{"compound": "RhSnS", "space_group": "P21/c", "method": "r²SCAN", "unit cell volume (Z = 4) [Å³]": 224.9}
{"compound": "Sn4HgSeTe4", "space_group": "R3m", "method": "r2SCAN+rVV10", "unit cell volume (hexagonal axes) [Å³]": 893.6, "number of atoms in the cell": 30, "volume per atom [Å³]": 29.79}
{"compound": "indium scandium oxide (InScO3)", "space_group": "R32", "method": "PW91", "unit cell volume (hexagonal axes) [Å³]": 381.0, "number of atoms in the cell": 30, "volume per atom [Å³]": 12.70}
{"compound": "AlB2-type scandium diboride", "method": "r²SCAN", "unit cell volume (3 atoms) [Å³]": 30.30}
{"compound": "cubic germanium selenide", "method": "PW91", "unit cell volume [Å³]": 182.2, "number of atoms in the cell": 8}
{"compound": "lithium aluminate", "space_group": "P6_3mc", "method": "r2SCAN0", "unit cell volume (8 atoms) [Å³]": 63.44}
{"compound": "scandium cobalt sulfide (Sc7Co2S2)", "space_group": "Imm2", "method": "r2SCAN+rVV10", "unit cell volume [Å³]": 401.4, "number of atoms in the cell": 22}
{"compound": "La-Bi compound La2Bi", "space_group": "I4/mmm", "method": "r²SCAN", "unit cell volume [Å³]": 412.6, "number of atoms in the cell": 12}
{"compound": "Co-Fe compound CoFe", "space_group": "R-3m", "method": "MEAM (force field)", "unit cell volume (hexagonal axes, 6 atoms) [Å³]": 69.42}
{"compound": "tin zirconium tungsten selenide (SnZrWSe6)", "space_group": "P3m1", "method": "rev-vdW-DF2", "unit cell volume [Å³]": 215.5, "number of formula units Z": 1}
{"compound": "2H-silicon carbide", "space_group": "P6_3mc", "method": "PBEsol", "unit cell volume (4 atoms) [Å³]": 41.58, "volume per atom [Å³]": 10.40}
{"compound": "silver silicide (Ag6Si)", "space_group": "C2/m", "method": "HSE06", "unit cell volume (14 atoms) [Å³]": 241.4}
{"compound": "fcc rhodium", "method": "AM05", "unit cell volume [Å³]": 53.87, "number of atoms in the cell": 4}
{"compound": "Ca4As2HBr", "space_group": "R-3m", "method": "LDA", "unit cell volume (hexagonal axes) [Å³]": 555.8, "number of formula units Z": 3}
{"compound": "Ge2Ga2Se5", "space_group": "P-3m1", "method": "LDA", "unit cell volume [Å³]": 187.2, "number of atoms in the cell": 9}
{"compound": "Mn2GaO4", "space_group": "Cm", "method": "r²SCAN", "unit cell volume [Å³]": 304.1, "number of formula units Z": 4, "volume per atom [Å³]": 10.86}
{"compound": "barium cadmium oxide (BaCdO2)", "space_group": "Fdd2", "method": "r²SCAN", "unit cell volume (Z = 8) [Å³]": 563.5}
{"compound": "ScBiAs2Se4Te2", "space_group": "Cm", "method": "PET-OMAD-S+D3(BJ) (machine-learned potential)", "unit cell volume [Å³]": 489.9, "number of formula units Z": 2}
{"compound": "Al3CuP2Se2", "space_group": "P-4m2", "method": "PBEsol", "unit cell volume (Z = 1) [Å³]": 167.1, "volume per atom [Å³]": 20.89}
{"compound": "Sc4TeS2", "space_group": "Cmcm", "method": "r²SCAN", "unit cell volume [Å³]": 570.6, "number of formula units Z": 4}
{"compound": "In2Sn2O5", "space_group": "C2/c", "method": "r2SCAN+rVV10", "unit cell volume [Å³]": 578.2, "number of atoms in the cell": 36}
{"compound": "indium bismuthide", "space_group": "P4/nmm", "method": "CHGNet 0.3.0 (machine-learned potential)", "remark": "doubtful: it relaxed to a cell whose proportions differ from the given one's by over 8%", "unit cell volume [Å³]": 123.5, "number of atoms in the cell": 4}
{"compound": "La-Ir-Pd compound LaIrPd", "space_group": "Imma", "method": "PBEsol", "unit cell volume (12 atoms) [Å³]": 225.3, "volume per atom [Å³]": 18.77}
{"compound": "Sn7C", "space_group": "P-43m", "method": "LDA", "unit cell volume (8 atoms) [Å³]": 225.7, "volume per atom [Å³]": 28.21}
{"compound": "SiSn", "space_group": "P-3m1", "method": "PBEsol", "unit cell volume (8 atoms) [Å³]": 214.9}
{"compound": "L12 AuCu3", "space_group": "Pm-3m", "method": "PET-OMAD-S (machine-learned potential)", "unit cell volume (4 atoms) [Å³]": 51.11, "volume per atom [Å³]": 12.78}
{"compound": "ordered In0.75Ga0.25P", "space_group": "P-43m", "method": "HSE06", "unit cell volume [Å³]": 194.1, "number of atoms in the cell": 8}
{"compound": "Fe4Al2GeSi", "space_group": "P1", "method": "r²SCAN", "unit cell volume (8 atoms) [Å³]": 98.32}
{"compound": "Pd4Zn3I", "space_group": "I4/mmm", "method": "r2SCAN+rVV10", "unit cell volume [Å³]": 550.7, "number of formula units Z": 4}
{"compound": "strontium zinc mercury oxide (Sr2ZnHgO4)", "space_group": "P2/m", "method": "SG4", "unit cell volume [Å³]": 156.0, "number of formula units Z": 1}
{"compound": "MgHg6Te7", "space_group": "R3m", "method": "BEEF-vdW", "unit cell volume (hexagonal axes) [Å³]": 1588, "number of atoms in the cell": 42}
{"compound": "silver bismuth telluride (Ag5BiTe6)", "space_group": "C2/m", "method": "r²SCAN", "unit cell volume [Å³]": 634.0, "number of atoms in the cell": 24}